Calculated properties

| crystal | symmetry | method | remark | result |
|---|---|---|---|---|
| Ba₂TeSe₄ | P2₁/m | r²SCAN+rVV10 | - | ρ_calc 5.34 g/cm³ |
| ordered TlTe₀.₅S₀.₅ | Fmmm | r2SCAN | - | ρ_calc 7.55 g/cm³; ΔE vs. competing phases 63 meV/atom; density of states at the Fermi level 0.01 per eV per atom |
| L21 Ni₂HfGa | - | r2SCAN | - | ρ_calc 11.11 g/cm³; ΔE vs. competing phases 56 meV/atom; E_coh per atom 5.18 eV atom⁻¹; density of states at the Fermi level 0.68 per eV per atom |
| Ti₁₃Si₃ | Pmm2 | r2SCAN | - | ρ_calc 4.59 g/cm³ |
| a-Ag₁₀Ge₂₃Sb₁₁Te₅₆ | - | r²SCAN+rVV10 | a learned potential made the glass | density d 5.94 g/cm³ |
| BiIn3Te4 | I4/mmm | r²SCAN+rVV10 | - | ρ_calc 7.13 g/cm³; ΔE vs. competing phases 65 meV/atom; E_coh per atom 2.88 eV atom⁻¹; density of states at the Fermi level 0.59 per eV per atom |
| NdBiO₃ | P4/nmm | r²SCAN+U | - | ρ_calc 7.85 g/cm³; ΔE vs. competing phases 56 meV/atom |
| a-O₀.₇₁₄₃P₀.₂₈₅₇ | - | r²SCAN+rVV10 | a learned potential made the glass | density d 2.47 g/cm³ |
| Sn7Te10 | R-3m | r²SCAN+rVV10 | - | ρ_calc 6.49 g/cm³ |
| a-In₁₈Sb₅Se₃₁Te₄₆ | - | r²SCAN+rVV10 | a learned potential made the glass | volumetric mass density 5.646 g/cm³; modulus of elasticity 25.458 GPa; mean number of nearest neighbours 3.018; mean bond length ⟨d⟩ 2.767 Å; energy of formation -0.201 eV atom⁻¹ |
| InNbO₃ | Pca2₁ | r2SCAN | - | ρ_calc 5.65 g/cm³; ΔE vs. competing phases 22 meV/atom; E_coh per atom 5.80 eV atom⁻¹ |
| La2YThN4 | P2/m | r2SCAN | - | ρ_calc 7.88 g/cm³; ΔE vs. competing phases 24 meV/atom; E_coh per atom 6.35 eV atom⁻¹; density of states at the Fermi level 0.20 per eV per atom |